Computed values

Task: estimate the LDA+U result for orthorhombic GdRu2B2 (Fddd).
Answer: total spin moment per formula unit 7.05 μB

Q: What does r²SCAN give for monoclinic BaCaMn4As4 (Pm)?
A: The net magnetic moment is 0.03 μB/formula unit.

Q: What does HSE give for orthorhombic BaSi2?
A: The net moment per formula unit is 0.00 μB.

Q: What does HSEsol give for triclinic Pm31YbN31S (P-1) (remark: 4f moments left out; the magnetic order is undecided)?
A: The total spin moment is 1.00 μB per formula unit.

Q: What does r²SCAN+rVV10 give for tetragonal CaIBr (I4/m)?
A: The total magnetic moment per formula unit is 0.00 μB.

Task: estimate the r²SCAN result for Li2SrTiO4 (I-42m).
Answer: total spin moment per formula unit 0.00 μB

Task: estimate the r²SCAN+rVV10 result for monoclinic K3Mg2SbO6 (C2/m).
Answer: net moment 0.00 μB per formula unit

Q: What does v2-sregTM give for monoclinic Fe7Co2Al3 (C2/m) (remark: another spin order may be lower)?
A: The net moment per formula unit is 16.28 μB.

Task: estimate the GGA-PBEsol result for CaNiO3 (I4/mcm).
Answer: total spin moment 0.39 μB per formula unit

Task: estimate the r²SCAN+rVV10 result for monoclinic Fr2Gd6N2Te7 (C2/m).
Answer: magnetic moment 0.00 μB/formula unit

Task: estimate the r²SCAN+U+rVV10 result for MnInIBr4 (C2/m).
Answer: total magnetic moment 0.00 μB/formula unit

Q: What does LDA (VWN) give for orthorhombic TaMnB4 (Pmmm)?
A: The net moment per formula unit is 0.00 μB.

Task: estimate the r²SCAN+rVV10 result for rhombohedral K2CaY2S5 (R3m).
Answer: total magnetic moment 0.00 μB/formula unit

Task: estimate the r²SCAN result for orthorhombic Fe5NiPt6 (Immm) (remark: not the ground state).
Answer: total spin moment 19.49 μB per formula unit

Q: What does HSEsol give for hexagonal Na3As (P6_3/mmc)?
A: The total magnetic moment is 0.00 μB/formula unit.

Task: estimate the r²SCAN+rVV10 result for rhombohedral Ba2Sr2P2Te (R-3m).
Answer: net moment per formula unit 0.00 μB

Q: What does r²SCAN+U give for orthorhombic BaLaMnF7 (Pna2_1) (remark: the magnetic order is undecided)?
A: The total magnetic moment per formula unit is 5.0 μB.

Q: What does r²SCAN give for cubic CuPd2O4 (Fd-3m)?
A: The magnetic moment is 0.00 μB per formula unit.

Task: estimate the r²SCAN result for monoclinic YV4O8 (P2_1/c).
Answer: net magnetic moment per formula unit 7.00 μB

Task: estimate the GGA-PBE result for cubic Hf4Os7Sb6 (Im-3m).
Answer: net magnetic moment per formula unit 0.00 μB

Task: estimate the r²SCAN result for triclinic Al7VW12O48 (P1).
Answer: net magnetic moment per formula unit 0.00 μB

Task: estimate the r²SCAN+U result for orthorhombic perovskite CaCrO3.
Answer: magnetic moment per formula unit 0.00 μB

Task: estimate the GGA-PBEsol result for orthorhombic MgIr5Be2B2 (Cmmm).
Answer: magnetic moment per formula unit 0.00 μB

Task: estimate the HSE result for tetragonal Fe2InSe2 (I4/mmm) (remark: another spin order may be lower).
Answer: magnetic moment 6.83 μB/formula unit